Within r2SCAN+D3(BJ), In2Ga2SSe5 [Cm, monoclinic] is found to have an E_form of -0.62 eV/atom.
Within r2SCAN, BaGa2O4 [P63, hexagonal] (temp. 300 K) is found to have an ω at 50% κ_ph accumulation of 36 cm^-1 and an ω at 90% κ_ph accumulation of 164 cm^-1.
Within r2SCAN, La2Ni3CuP4 [P-4m2, tetragonal] is found to have an electronic DOS at the Fermi energy of 0.31 per eV per atom.
The Al_Si defect in Co7Si [Fm-3m, cubic] (site fraction 1/4) was studied in PBEsol, where its density of states within about 0.4 eV of the Fermi energy equals 1.375 states/eV per atom, its spin polarisation near the Fermi level equals -41.46 %, its total spin magnetic moment of the cell equals 36.75 μB and its largest atomic spin magnetic moment equals 1.504 μB.
BaSrAg10 [Pmmm, orthorhombic] was studied in r2SCAN, where its NN Ag–Ag separation equals 2.82 Å, its Sr–Ag nearest-neighbor distance equals 3.27 Å and its Ba–Ag nearest-neighbor distance equals 3.36 Å.
Within r2SCAN, ZrW3Fe8 [P3m1] is found to have a cell volume per atom of 13.4 Å^3/atom.
Within r2SCAN, Ag2AuZn2 [Immm] is found to have a V_zz at the Ag nucleus of -5.13 ×10²¹ V/m², an Ag quadrupolar asymmetry parameter η_Q of 0.79, a V_zz at the Zn nucleus of 4.52 ×10²¹ V/m², a Zn quadrupolar asymmetry parameter η_Q of 0.35, a Zn NQCC (absolute value) of 13.3 MHz and a Zn NQR frequency ν_NQR (highest line) of 3.91 MHz.
Within r2SCAN, Pt2ZrIn [Pmmn, orthorhombic] is found to have an average atomic basin volume of platinum from Bader analysis of 21.5 Å3, an average atomic basin volume of zirconium from Bader analysis of 12.8 Å3 and an average atomic basin volume of indium from Bader analysis of 15.7 Å3.